Computed values

GGA-PBEsol predicts that NiMoO3 (R-3) (remark: another spin order may be lower) has a net magnetic moment of 1.04 μB/formula unit.

r²SCANh gives CaY2O4 (Fd-3m) a total spin moment of 0.00 μB per formula unit.

PBE+U predicts that ScBiNi2O6 (C2) has a total magnetic moment of 0.01 μB per formula unit.

r²SCAN gives ErFe2Co3 (P6/mmm) (remark: 4f moments left out) a total spin moment of 9.69 μB per formula unit.

r²SCANh predicts that MgZn7Si8Sb4As12 (P1) has a total spin moment of 0.00 μB/formula unit.

PBEsol+U predicts that GdAu3Al7 (R-3c) (remark: other calculations of this phase find no net moment) has a total spin moment of 7.08 μB/formula unit.

r²SCAN+D4 predicts that Ni2HfGa (Fm-3m) has a total spin moment of 0.00 μB/formula unit.

r²SCAN predicts that VMnCo2 (Fm-3m) has a total magnetic moment per formula unit of 5.9 μB.

r²SCAN predicts that Ca4SnSe5 (I4) has a magnetic moment of 0.00 μB per formula unit.

r²SCAN+U predicts that Sr3Y2BiCu3FeO12 (Amm2) has a net moment per formula unit of 4.00 μB.

HSE gives LaCo3Al2 (P6/mmm) (remark: another spin order may be lower) a total spin moment of 4.55 μB per formula unit.

OFR2 predicts that Ag2TlFeS4 (I-4) (remark: another spin order may be lower) has a magnetic moment of 4.53 μB/formula unit.

r²SCAN predicts that Rb2Ti2O5 (C2/m) has a magnetic moment of 0.00 μB per formula unit.

r²SCAN predicts that KSCN (Cm) has a total spin moment per formula unit of 0.00 μB.

r²SCAN predicts that KSmF4 (Pnma) (remark: other calculations of this phase find no net moment) has a magnetic moment of 5.00 μB per formula unit.

r²SCAN predicts that Ce2RuN3H (Immm) (remark: the magnetic order is undecided) has a magnetic moment of 0.33 μB/formula unit.